Simulation summary

* BaSr2Zn4 [Immm]: r2SCAN unit cell volume 421.5 Å³, number of formula units Z 2, volume per atom 30.11 Å³
* TiTaO4 [P2/c]: r2SCAN cell volume V 134.8 Å³, number of atoms in the cell 12
* Ti2Ni2InP [R3m]: PBE unit cell volume (hexagonal axes, 18 atoms) 283.3 Å³
* Hg2Zn2Se3Te [R3m]: PET-OMAD-S (machine-learned potential) cell volume (hexagonal axes) 646.8 Å³, number of atoms in the cell 24